The complex formed by a substitutional sulfur dopant and a substitutional silicon dopant in diamond-cubic Ge was studied in DFT-HSE06 (remark: shallow levels aren't counted), where its maximum stable charge equals 2 e and its most negative thermodynamically stable charge state equals 0 e.
Within r2SCAN+U, LuCoO$_2$ [R$\bar{3}$m, #166] is found to have a shortest Co–O bond length of 1.85 angstrom and a shortest Lu–O bond length of 2.23 angstrom.